First-principles data

SiO2 (001) [P41212]/Ni (100) interface
functional: r2SCAN+rVV10
remark: this method missed its lab check
high-frequency relative permittivity ε_∞ of the film normal to the interface: 2.25